TbHoCl$_6$ (terbium holmium chloride) (C2, No. 5) by r2SCAN+rVV10 (remark: 4f levels left out) => convex hull distance ΔE$_{hull}$ 31 meV per atom, ρ$_{calc}$ 3.74 g/cm^3
CsRhF$_4$ (cesium rhodium fluoride) (P-1, No. 2) by r2SCAN meta-GGA => convex hull distance ΔE$_{hull}$ 0.0 meV per atom, cohesive energy 3.88 eV/atom, ρ$_{calc}$ 4.71 g/cm^3